Within r²SCAN, BiAu3O6 (C2/m) is found to have a mean longitudinal polar phonon of 20 meV.
Within r²SCAN, O2SSm2 (#164) is found to have a mean longitudinal polar phonon of 57 meV.